Q: What does DFT-r2SCAN give for Sn₂Sc₃Ba₂O₂ (space group I4/mmm, No. 139)?
A: The volume of the conventional unit cell (18 atoms) is 426.2 Å³ and the volume per atom is 23.68 Å³.

Q: What does rVV10 give for CuSnO3 (space group Pmma)?
A: The volume of the conventional unit cell is 121.9 Å³ and the number of atoms in the cell is 10.

Task: estimate the DFT-r2SCAN result for Cd₅Hg₂Au₃Pd₃ (space group C2/m, No. 12).
Answer: volume of the conventional unit cell (Z = 4) 962.0 Å³

Task: estimate the r2SCAN+SOC result for Al₅PtMoNb (space group Pmm2, No. 25).
Answer: volume of the conventional unit cell (8 atoms) 122.3 Å³